Simulation summary

compound & space group & theory & result \\
\hline
Mg$_{4}$Ga$_{2}$Bi & I-4m2 & r2SCAN meta-GGA & mean Bader effective charge Q$_{B}$ of Mg 1.48 e; mean Bader effective charge Q$_{B}$ of Ga -1.96 e; mean Bader effective charge Q$_{B}$ of Bi -1.98 e \\
Sr$_{6}$La$_{3}$Cu$_{3}$Ti$_{3}$O$_{20}$ & Cm & r2SCAN meta-GGA & mean Bader effective charge Q$_{B}$ of Sr 1.60 e; mean Bader effective charge Q$_{B}$ of La 2.11 e; mean Bader effective charge Q$_{B}$ of Cu 1.19 e; mean Bader effective charge Q$_{B}$ of Ti 2.30 e; mean Bader effective charge Q$_{B}$ of O -1.32 e \\